{"formula": "film of Hf₀.₇Nb₀.₃O₂.₁₅ on ML WS₂", "xc": "r2SCAN with hybrid band edges", "remark": "a learned potential made the glass; this method failed its lab check", "electron barrier [eV]": 0.99, "hole barrier [eV]": 2.493}